r2SCAN run on Zr3Pd3Sb4 [I-43d, #220], calculated at 300 K finished: phonon thermal conductivity = 2.1 W/(m K), κ_lat without phonon-isotope scattering = 2.1 W/(m K), lattice thermal conductivity including grain-boundary scattering (100 nm grains) = 1.5 W/(m K), lattice thermal diffusivity (D_lat) = 1.1 mm²/s, CV = 1.91 MJ/(m³ K), heat-capacity-weighted anharmonic phonon linewidth as a percentage of frequency = 1.1
r2SCAN run on NbVRh2 [P4/mmm] finished: wavelength at the reflectance minimum = 690 nm, minimum reflectance of the dip = 59 %
r2SCAN run on TlSc(SO4)2 [P-3m1, #164] finished: energy spacing of the two uppermost valence bands = 0.00 eV
r2SCAN run on HgIn4P4S [R3m, #160] finished: hole eff. mass (directional harmonic avg.) = 0.175 m₀